Calculated properties

Q: What does DFT-PBEsol give for Ag2ZnSiSSe3 [Cc]?
A: The cell volume is 725.0 Å³, the number of formula units Z is 4 and the volume per atom is 22.66 Å³.

Task: estimate the DFT-PBEsol result for trigonal NaSrGaF6 [#149].
Answer: volume of the unit cell (Z = 1) 131.0 Å³

Q: What does SCAN give for MgPt2In3 [R3m]?
A: The unit cell volume (hexagonal axes) is 376.8 Å³ and the number of atoms in the cell is 18.

Task: estimate the hybrid DFT (HSE06) result for trigonal Fe2Co3Ge [#164].
Answer: unit-cell volume (6 atoms) 70.55 Å³ and volume per atom 11.76 Å³